Computed values

Task: estimate the r2SCAN meta-GGA result for orthorhombic NaYSe₂O₆ [Pna2₁, No. 33].
Answer: calculated direct gap E_g^dir 4.71 eV

Task: estimate the r²SCAN+rVV10 result for rhombohedral PuSm₃Cs₃S₈ [R3̄m, No. 166].
Answer: absolute local spin moment on Pu with SOC included and 4f moments omitted 3.85 μB and total spin moment without the 4f contribution (with SOC) 3.85 μB per formula unit

Task: estimate the r2SCAN meta-GGA result for Pt5In [Cmmm].
Answer: modulus of rigidity 59.4 GPa, Young's modulus 164 GPa, Poisson's coefficient ν 0.38, density 19 g cm⁻³, hydrostatic bulk modulus 234 GPa and elastic anisotropy index Aᵁ 0.56

Q: What does r2SCAN meta-GGA give for monoclinic Y₄C₇ [P2₁/c, No. 14] (at 300 K)?
A: The median mean free path (MFP) of heat-conducting phonons is 45 nm, the median v_g (heat carriers) is 3.2 km s⁻¹ and the median relaxation time τ of the heat carriers is 14 ps.

Q: What does r²SCAN+D3(BJ)-ATM give for Sb4S3SeTe2 [R3m]?
A: The calculated smallest direct gap is 0.308 eV.

Task: estimate the r²SCAN+rVV10 result for rhombohedral Ca₃Sr₅Te₈ [R3̄m, No. 166].
Answer: calculated E_gap 1.99 eV

Task: estimate the r2SCAN meta-GGA result for tetragonal YInAs₂O₈ [I4̄m2, No. 119].
Answer: yttrium 4d occupation number per atom 1.1, centre of gravity of the occupied Y 4d states with respect to the top of the valence band -2.65 eV, indium 5s occupation number per atom 0.5, centre of gravity of the occupied In 5s states with respect to the top of the valence band -5.07 eV, indium 5p occupation number per atom 0.7 and centre of gravity of the occupied In 5p states with respect to the top of the valence band -3.57 eV

Q: What does GGA-PBEsol give for HfNbSn [I4/mmm]?
A: The average DOS within approximately ±0.2 eV of the Fermi level is 0.510 states/eV per atom.

Q: What does r²SCAN+D3(BJ) give for triclinic C₄H₄GaI₃N₂ [P1̄, No. 2] (-1.6% biaxial strain in the (001) plane)?
A: The calculated E_gap is 2.48 eV.

Q: What does r2SCAN meta-GGA give for Zr2Co2Ga [Immm]?
A: The spectral extent of optical hyperbolicity is 0.00 eV and the ⟨ε_2^inter⟩ (800–2500 nm) is 39.

Task: estimate the r2SCAN meta-GGA result for trigonal Ta₂Hf₂MgC₂ [P3m1, No. 156].
Answer: ΔH_f -0.61 eV atom⁻¹

Task: estimate the r2SCAN meta-GGA result for orthorhombic ZnHg₂S₃ [Cmc2₁, No. 36].
Answer: max. thickness-shear k² 4.1 %, largest thin-film piezoelectric coefficient e_31,f 0.58 C/m² and energy harvesting figure of merit in the optimum orientation 2.3 GPa

Task: estimate the r²SCAN+rVV10 shifted to the HSE06 gap result for trigonal BiMgRaH [P3m1, No. 156].
Answer: calculated excess of the optical onset over the energy gap 0.17 eV, threshold energy for direct absorption of 10 per micrometer 2.37 eV, absorption coefficient at 589 nm from direct transitions 0.00 per μm and photovoltaic efficiency limit of a 0.5 μm film from direct optical transitions 17.2 %

Task: estimate the strained cells' stresses (r²SCAN+rVV10) result for Te8S [C2] (temperature: 900, bands: hse06, carriers: electrons, doping: 19).
Answer: P-wave modulus (AMSET input) 42 GPa

Q: What does r2SCAN meta-GGA give for Heusler InFeCo₂ [Fm3̄m, No. 225]?
A: The largest atom-resolved magnetic moment is 3.06 μB, the J_s is 1.22 T, the modulus of the electron spin polarization P(E_F) is 44 % and the energy advantage of parallel spin alignment over the best alternative arrangement is 108 meV per magnetic atom.

Q: What does r²SCAN+rVV10 give for monoclinic HfZrO₄(001) [ferroelectric hafnia (100)] on a K₂Pt(110) substrate?
A: The work of separation per unit area is 1.05 J/m², the shortest film–substrate distance is 2.55 angstrom and the interfacial dipole is 2.33 eV.

Q: What does r2SCAN meta-GGA give for Fe2Ni5Al [I4/mmm]?
A: The net magnetic moment μ is 0.99 μB per atom.

Q: What does r2SCAN meta-GGA give for cubic cobalt digermanide [Fm3̄m, No. 225]?
A: The volume is 14.6 Å^3/atom.

Q: What does r²SCAN+rVV10 give for monoclinic PtLa₆Se₅ [C2/m, No. 12]?
A: The unscreened free-carrier plasma energy ħω_p is 1.65 eV, the unscreened plasma energy (minimum over polarisation directions) is 1.54 eV, the lowest volume plasmon energy E_p is 11.55 eV, the LSPR quality factor −ε′/ε″ (λ = 633 nm) is 0.33, the solar absorptivity of the opaque material is 54 % and the luminous transmittance of a 10 nm thick film is 75 %.

Task: estimate the r2SCAN meta-GGA result for VPd4Cu3 [P4/mmm].
Answer: ΔH_f -0.21 eV atom⁻¹

Task: estimate the GGA-PBEsol result for tetragonal tantalum monoxide [P4/nmm, No. 129] (+2.4% uniaxial strain along [001], other dimensions held).
Answer: calculated E_gap 0.00 eV

Task: estimate the r2SCAN meta-GGA result for tetragonal IrTlRb₂O₄ [I4̄m2, No. 119].
Answer: Ir local moment 0.68 μB and O local moment 0.21 μB

Q: What does r2SCAN meta-GGA give for rhombohedral Tl₂Pd₃Se₂ [R3̄m, No. 166]?
A: The density of states at the Fermi level is 0.50 per eV per atom.

Q: What does r2SCAN meta-GGA give for tetragonal SnPd₅Se [P4/mmm, No. 123]?
A: The ⟨ε_2^inter⟩ (800–2500 nm) is 30.

Task: estimate the r2SCAN meta-GGA result for tetragonal lithium nitride hydride [I4₁/a, No. 88].
Answer: density 1.24 g cm⁻³, formation energy with respect to competing phases -3 meV/atom and atomisation energy per atom 2.70 eV atom⁻¹

Task: estimate the r²SCAN+rVV10 with HSE06 band edges result for an As antisite on the Te site in rhombohedral InZnAsTe [R3m, No. 160] (in the growth that favours it most).
Answer: midgap formation energy 0.10 eV

Q: What does HSE06 hybrid DFT give for Cl on the S site adjacent to Re on the W site in tungstenite (tungsten disulfide) [P6₃/mmc, No. 194] (remark: at or just beyond a band edge in HSE06)?
A: The E_c − ε(+2/+1) is 1.55 eV.

Task: estimate the HSE06 hybrid DFT result for a (112̄0)-oriented trigonal HgCd₂SSe₂ surface [P3m1, No. 156] (10.6 Å film).
Answer: calculated E_gap 1.75 eV

Task: estimate the rev-vdW-DF2 result for K2PdBr6 [R-3].
Answer: density 4.141 g cm⁻³, mean nearest-neighbor separation 2.689 angstrom, cell parameter a 7.286 angstrom, unit cell dimension c 17.38 angstrom and ⟨d_NN⟩ (K site, 6-fold coordination) 3.472 angstrom

Task: estimate the r2SCAN meta-GGA result for tetragonal Ir₂MgO₆ [P4₂/mnm, No. 136].
Answer: partial DOS of Ir 5d states at E_F per eV and Ir atom 0.49 and partial DOS of O 2p states at E_F per eV and O atom 0.16

Q: What does HSE06 hybrid DFT give for the (010) surface of Na2Cu(SO4)2·2H2O [P21/c] (ending in H over O, from the bulk band edges)?
A: The CBM depth below vacuum is 3.69 eV.

Task: estimate the r2SCAN meta-GGA result for monoclinic Pb₃Ge₅Se₂Te₆ [Cm, No. 8] (-1% uniaxial strain along [100]).
Answer: cell parameter a 7.842 angstrom, cell length b 4.282 angstrom, unit cell dimension c 28.24 angstrom, density 6.692 g cm⁻³, mean nearest-neighbor separation 2.814 angstrom and shortest Ge nearest-neighbour distance 2.563 angstrom